Computed values

ZrMnNi [Amm2, orthorhombic], (100)-oriented surface by r2SCAN => E_surf 1.91 J m⁻²
Rb4CaBr6 [R-3c], (01-12) surface, ending in half a plane of Rb over Br by r2SCAN+rVV10 => E_surf 0.29 J m⁻²
Ti2MoAu [P4/mmm], (110) surface, 11.3 Å film by WC (remark: doubtful: it includes the strain energy of another functional's geometry) => E_surf 2.09 J m⁻²
BaAu2InSn [P4/nmm, tetragonal], (110)-oriented surface, 4.9 Å thick film by r2SCAN+SOC (remark: doubtful: it includes the strain energy of another functional's geometry) => E_surf 0.63 J m⁻²
ordered Ba0.5Ca0.5CO3 [P21/m, monoclinic], (100)-oriented surface, O termination above 2 O by r2SCAN => E_surf 0.43 J m⁻²
Ti5Pd [P4/mmm], (110) surface, 4.1 Å film by r2SCAN => E_surf 1.76 J m⁻²
BaTeO4 [P21/c], (001) surface, ending in O over Ba by r2SCAN => E_surf 0.50 J m⁻²
OsAlP [Aea2, orthorhombic], (010)-oriented surface by r2SCAN+rVV10 => E_surf 2.34 J m⁻²
YOF [P4/n, tetragonal], (122)-oriented surface by r2SCAN => E_surf 0.97 J m⁻²
Cd2ZnS2Te [Imm2, orthorhombic], (010)-oriented surface, 4.2 Å thick film by HSE12+SOC (remark: doubtful: it includes the strain energy of another functional's geometry) => E_surf 0.27 J m⁻²
KRh4As12 [Im-3, cubic], (100)-oriented surface by r2SCAN+rVV10 => E_surf 1.06 J m⁻²
YSeF [P4/nmm, tetragonal], (100)-oriented surface, 11.5 Å thick film by HSE06 => E_surf 0.65 J m⁻²
Ta8Ir [I4/mmm, tetragonal], (411)-oriented surface by r2SCAN+rVV10 => E_surf 3.21 J m⁻²
Pt5ZnAs [P4/mmm, tetragonal], (001)-oriented surface, a half layer of As termination above 2 Pt by r2SCAN => E_surf 1.16 J m⁻²
Hf3SiO8 [P-43m, cubic], (100)-oriented surface by r2SCAN => E_surf 1.65 J m⁻²
Zr2RuGa3 [P63/mmc, hexagonal], (10-10)-oriented surface by r2SCAN => E_surf 1.55 J m⁻²